With r2SCAN with HSE06 band edges, we obtain for a rhodium vacancy defect in Sr₄RhTaO₈ in Cmmm, orthorhombic (remark: further charges may be stable) a photoluminescence linewidth at 300 K for recombination of a conduction-band electron with the defect in charge state -2 of 0.55 eV.
With r2SCAN + SOC, we obtain for C14 ScFe₂ a Sc orbital moment for magnetization along the c axis of -0.003 μ_B and a Sc orbital moment for magnetization along the a axis of -0.003 μ_B.
Calculations on a neutral gallium vacancy defect in La₂Au₃Ga₄Sn in P4̄m2, tetragonal (at (0, 0.5, 0.85), Wyckoff 2g, in the Ga-rich regime) with r2SCAN meta-GGA yield a defect formation energy of 0.75 eV.
With r2SCAN meta-GGA, we obtain for NiPt₅Bi in P4/mmm, tetragonal an electron occupation of the 6p subshell per bismuth atom of 3.1.
With r2SCAN+rVV10, we obtain for TiIrTe4 in P2/m a zz component of the Ti electric-field-gradient tensor in its principal axis system of -4.08 ×10²¹ V/m², a titanium electric field gradient (EFG) asymmetry parameter of 0.20, a Ti quadrupolar coupling magnitude of 24.4 MHz and a highest pure quadrupole resonance frequency of titanium of 5.20 MHz.
Calculations on PbNpBr6 in R-3 with r2SCAN+rVV10 yield a net spin moment of 0.38 Bohr magnetons per atom.
Calculations on Ga on Hf's site next to Mg on Hf's site in HfZrO4 in Pc (an ordered alloy) with r2SCAN meta-GGA (remark: some electrons of Ga_Hf–Mg_Hf(-5) may be the host's own; Ga_Hf–Mg_Hf(-5) may not be converged; the host may rearrange around Ga_Hf–Mg_Hf(-5)) yield a metastable (-4/-5) transition level above the valence band of 4.63 eV.
With r2SCAN+rVV10, we obtain for BeO(101̄0) [P6₃mc] with a SrZnF₄(101) [I4₁/a] overlayer an ideal work of separation (W_sep) of 1.44 J/m², a shortest interatomic distance across the interface of 1.58 Å and an interface dipole Δ of -0.773 eV.
With r2SCAN meta-GGA, we obtain for BeCu2 in I4/mmm an out-of-plane (c-axis) ρλ product of 8.874 10⁻¹⁶ Ω m².
With r2SCAN meta-GGA, we obtain for Sc₆SbS₄ in Cmcm, orthorhombic a DOS at EF with SOC of 0.65 per eV per atom.
With EAM (force field), we obtain for AgAl₄ in R3̄m, rhombohedral (-3.6% strain applied along the [11̄00] axis) a volume per atom of 16.5 Å3/atom.
With r2SCAN shifted to the HSE06 gap, we obtain for SrZnTeO5 in C2/c a long-wavelength limit of the optical refractive index n∞ of 1.85, an ε_inf of 3.41, a RI at 589 nm of 1.88, a birefringence Δn at long wavelengths of 0.042, a birefringence Δn at 589 nm of 0.043 and a reciprocal dispersive power of 33.
Calculations on TlPbVO5 in C2/c with r2SCAN shifted to the HSE06 gap yield a refractive index at 589 nm normal to the bc plane of 2.21, an index of refraction for c-polarized light (589 nm) of 2.32 and a nb(589 nm) of 2.39.
Calculations on the Cd₀.₈₁₂₅Mg₀.₁₈₇₅S₀.₇₅Se₀.₂₅/HgₓCd₁₋ₓS (x = 0.6875) interface, strained to InP (001) with HSE06 + SOC yield a CBM of Hg₀.₆₈₇₅Cd₀.₃₁₂₅S relative to Cd₀.₈₁₂₅Mg₀.₁₈₇₅S₀.₇₅Se₀.₂₅ of -0.986 eV, a VBM of Cd₀.₈₁₂₅Mg₀.₁₈₇₅S₀.₇₅Se₀.₂₅ relative to Hg₀.₆₈₇₅Cd₀.₃₁₂₅S of -0.428 eV, a calculated band gap Eg of Cd₀.₈₁₂₅Mg₀.₁₈₇₅S₀.₇₅Se₀.₂₅ of 2.227 eV and a calculated band gap Eg of Hg₀.₆₈₇₅Cd₀.₃₁₂₅S of 0.813 eV.
Calculations on Zr₂Au in C2/m, monoclinic with r2SCAN meta-GGA yield a bare Drude plasma energy of 3.19 eV, a minimum Drude plasma frequency over polarization directions of 2.95 eV, a lowest plasmon frequency of 14.35 eV, an absorptance averaged over the solar spectrum in the opaque limit of 40 %, a fraction of daylight transmitted by a 10-nm-thick film of 18 % and a width of the photon-energy range with hyperbolic dispersion of 0.00 eV.
Calculations on Au₂Ag₂Al in I4/mmm, tetragonal with r2SCAN+SOC yield a volume per atom of 16.7 Å3/atom.
With r2SCAN meta-GGA, we obtain for Rb2ZnSiTe4 in I-42m a frequency of the lowest Γ-point optical mode (negative values denote imaginary frequencies) of 45.22 cm-1.
With r2SCAN meta-GGA, we obtain for FePd9Bi2 in P4/mmm an electron occupation of the 6p subshell per bismuth atom of 3.0 and a DOS-weighted average of E − EF over occupied Bi 6p states of -4.69 eV.
With r2SCAN meta-GGA, we obtain for Pt6Ga8Ge in R-3 an intensity reflection coefficient at 450 nm of 53 %, an intensity reflection coefficient at 550 nm of 59 %, an intensity reflection coefficient at 633 nm of 55 % and an intensity reflection coefficient at 650 nm of 55 %.
With r2SCAN meta-GGA, we obtain for Ni₇PdSi₈ in P1̄, triclinic a calculated band gap of 0.00 eV.
Calculations on the a-HfSiO₄/Mn₃Pt interface with r2SCAN meta-GGA (remark: a learned potential made the glass) yield a vacuum work function of the separated metal slab of 4.493 eV and a work of separation with slabs frozen at the interface geometry of 1.162 J/m².
Calculations on VTeI in P2₁/m, monoclinic with r2SCAN+rVV10 yield an opposite-spin valence band edge below the VBM of 0.24 eV and a spin splitting between the conduction band edges of 0.66 eV.
With r2SCAN+U+rVV10 and HSE06, we obtain for FeI₂ in C2/m, monoclinic an ε_inf of 4.88, an ionic contribution to the dielectric constant of 3.28, a refractive index of 2.21, a refractive index anisotropy (Δn) of 0.288, an electronic zero-frequency reflectivity R(0) of 0.142 and an optical polarizability of 13.1 Å³ per formula unit.
Calculations on the (10-1) surface of Tm2GaGe in P21/m with RPBE yield a RPBE E_ads(CO₂, molecular) of -1.78 eV.
Calculations on Hf₂GeS₄Se₂ in Cm, monoclinic (-0.5% strain applied along the [010] axis) with HSE06+D3(BJ) yield a calculated band gap of 0.86 eV.
With EAM (force field), we obtain for the Ag₆Al(0001) surface in R3̄, rhombohedral (4.7 Å slab) a surface energy of 0.93 J/m².
With r2SCAN meta-GGA, we obtain for Sc₄Ni₂Sn₅ in P2/m, monoclinic a DOS at EF with SOC of 0.51 per eV per atom.
With r2SCAN meta-GGA, we obtain for Ca2FeAlO5 in Ima2 a ΔHf of -2.86 eV atom⁻¹. Measurements on it find a formation enthalpy of -5066.8 kJ/mol for Ca4Al2Fe2O10 (298 K).
Calculations on LaSi₂/InAs(110) with r2SCAN with HSE06 band edges (remark: this method failed a lab check: a barrier's change between two contacts on one III–V crystal; this method failed a lab check: a barrier's change between two nitrides or other such compounds on Si or Ge) yield a ΦBn of -0.339 eV and a ΦBp of 0.588 eV.
With HSE06 hybrid DFT, we obtain for Si on Al's site in zinc-blende AlAs in F-43m a net magnetic moment of the defect with charge +1 of 0 μ_B.
With r2SCAN+rVV10, we obtain for rhombohedral InSe a LTC in the direction of easiest heat flow at 300 K from the phonon Boltzmann equation at the r2SCAN level of 11.44 W/(m·K).
With HSE06 hybrid DFT, we obtain for HgSbAs in R3m a calculated Eg (with SOC) of 0.00 eV.